* ordered Hf₀.₅Ti₁.₅Al (space group P3̄m1, No. 164): GGA-PBEsol calculated VBM–CBM gap 0.0 eV
* CsLiPbCl₄ (space group P2₁/m, No. 11): HSE calculated VBM–CBM gap 5.0 eV
* chalcopyrite BeSnP₂: DD-RSH-CAM with spin-orbit coupling calculated VBM–CBM gap 1.6 eV
* Bi2TlS4Cl (space group C2/m), at 1.5 GPa: GGA-PBEsol calculated VBM–CBM gap 0.8 eV
* monoclinic AlNbO₄, +0.75% [010] uniaxial strain: GW (G₀W₀@HSE06) calculated VBM–CBM gap 6.2 eV
* KCu₂NbSe₄ (space group Ama2, No. 40): HSE calculated VBM–CBM gap 2.2 eV
* HfCrN (space group P4/nmm, No. 129), -1% [001] uniaxial strain: rev-vdW-DF2 calculated VBM–CBM gap 0.0 eV
* rock-salt AgF: rVV10 calculated VBM–CBM gap 0.0 eV [observed: band gap = 2.8 eV (rocksalt, indirect)]